Simulation summary

Calculations on Hf substituting for Ta in Ta4Mo5 in I4/mmm (1 in 12) with HSE06 yield a substitutional energy of 0.74 eV.

Calculations on the scandium vanadium oxide ScVO4 in Cmcm, #63 with r2SCAN yield an electron polaron coupling constant α of 2.58, an electron polaron binding energy E_p of 206 meV, an electron polaron effective mass of 2.1 m0 and an average LO phonon energy of 77 meV.

With r2SCAN, we obtain for Hf2MoRe in Fm-3m a V/N of 17.7 A^3/atom.

Calculations on the lanthanum iridium gallium silicide La2Ir3GaSi4 in P-4m2, #115 with r2SCAN yield a C11 of 210 GPa, a C12 of 107 GPa, a C13 of 126 GPa, a C33 of 229 GPa, a C44 of 52.6 GPa and a C66 of 19.7 GPa.